{"compound": "tetragonal Pd2MnSn", "space_group": "P4/mmm", "method": "PBE", "density ρ [g/cm³]": 9.51, "signed distance to the hull of all other phases (positive above) [meV/atom]": 115, "cohesive energy [eV atom⁻¹]": 3.91, "electronic DOS g(EF) [per eV per atom]": 0.48}
{"compound": "monoclinic AgFeCrF7", "space_group": "Cc", "method": "r²SCAN+rVV10", "formation energy from the elements [eV atom⁻¹]": -2.54}
{"compound": "skutterudite NdPt4Ge12", "system": "(100) facet", "method": "r2SCAN", "E_surf [J m⁻²]": 0.99}
{"compound": "layered LiCoO2", "space_group": "R-3m", "system": "-2% equibiaxial strain in (10-10)", "method": "PBEsol", "strain energy [meV/atom]": 6.853}
{"compound": "beta-ZrNCl", "system": "free-standing 2D crystal, 2-layer stack", "method": "optB88-vdW", "cleaving energy [J m⁻²]": 0.32}
{"compound": "trigonal Li2V5F12", "space_group": "P312", "method": "PBE", "volume magnetization μ0M [T]": 0.47, "energy gain of the FM state over the most stable alternative spin configuration [meV per magnetic atom]": -83}
{"compound": "triclinic Na6P2O5S3", "space_group": "P1", "method": "r²SCAN+rVV10", "density ρ [g/cm³]": 2.41, "cohesive energy [eV atom⁻¹]": 4.22}
{"compound": "orthorhombic Sr2Cu2O5", "space_group": "Cmcm", "method": "r2SCAN", "density ρ [g/cm³]": 5.56, "cohesive energy [eV atom⁻¹]": 4.58, "electronic DOS g(EF) [per eV per atom]": 0.412}
{"compound": "MnH2", "space_group": "I4/mmm", "system": "transition: Curie", "method": "PBE force theorem, Monte Carlo", "Curie temperature from the magnetic force theorem [K]": 1080}
{"compound": "CrSbO4", "space_group": "Cmmm", "method": "r²SCAN+U", "highest magnetic moment on any atom [μ_B]": 2.44, "volume magnetization μ0M [T]": 0.00, "energy gain of the FM state over the most stable alternative spin configuration [meV per magnetic atom]": -2}
{"compound": "Ba2Cu2ThO6", "space_group": "I4/mmm", "method": "r2SCAN", "density ρ [g/cm³]": 7.56, "signed distance to the hull of all other phases (positive above) [meV/atom]": 74, "cohesive energy [eV atom⁻¹]": 5.59, "electronic DOS g(EF) [per eV per atom]": 0.13}
{"compound": "trigonal Bi2PtTe2Se3", "space_group": "P-3m1", "method": "r²SCAN+D4", "atomic volume [Å3/atom]": 28.2}
{"compound": "beta-NiAl", "method": "r2SCAN", "formation energy from the elements [eV atom⁻¹]": -0.70, "experiment": "formation enthalpy -28.1 kcal/mol (298 K)"}
{"compound": "tetragonal LaRu2Si2", "space_group": "I4/mmm", "method": "PET-OMAD-S (machine-learned potential)", "compression modulus [GPa]": 127}
{"compound": "MnNbBr4", "space_group": "P63mc", "method": "r²SCAN+U+rVV10", "density ρ [g/cm³]": 4.53}
{"compound": "trigonal CaGaSnH", "space_group": "P3m1", "method": "PBEsol", "compression modulus [GPa]": 47}
{"compound": "monoclinic Ac3Cu2Ge4", "space_group": "C2/m", "method": "r2SCAN", "majority-minus-minority spin polarisation of the current [%]": 0.0, "minimum plasma frequency over all directions [eV]": 1.45, "intraband plasma frequency maximised over crystal directions [eV]": 3.28, "ρλ product [10⁻¹⁶ Ω m²]": 31.2, "ρλ along the best axis [10⁻¹⁶ Ω m²]": 21.1, "ρ × λ (worst-case axis) [10⁻¹⁶ Ω m²]": 79.1}
{"compound": "L21 ZrPd2Al", "method": "r2SCAN", "atomic volume [Å3/atom]": 16.6}
{"compound": "Ba2NH", "space_group": "R-3m", "system": "-1% biaxial strain in the (0001) plane", "method": "PBEsol", "Voigt–Reuss–Hill shear modulus [GPa]": 21.64, "modulus of elasticity (Hill average) [GPa]": 54.71, "C11 [GPa]": 77.83, "C12 [GPa]": 26.11, "C13 [GPa]": 21.07}
{"compound": "marcasite-type RuP2", "space_group": "Pnnm", "method": "r2SCAN", "formation energy from the elements [eV atom⁻¹]": -0.69}
{"compound": "tetragonal K2U3O9", "space_group": "P4mm", "method": "r²SCAN+U", "highest magnetic moment on any atom [μ_B]": 0.93, "volume magnetization μ0M [T]": 0.00, "energy gain of the FM state over the most stable alternative spin configuration [meV per magnetic atom]": -13}
{"compound": "hexagonal SrMgSi2N4", "space_group": "P-62c", "method": "r2SCAN", "net magnetization [μB/atom]": 0.00}
{"compound": "tetragonal Ag3VO4", "space_group": "I-42m", "method": "r²SCAN+rVV10, averaged at 300 K", "mean hole effective mass mh* [m₀]": 1.76}
{"compound": "tetragonal ThSbTe", "space_group": "P4/nmm", "system": "+2% equibiaxial strain in (100)", "method": "LDA", "atomic volume [Å3/atom]": 28.8}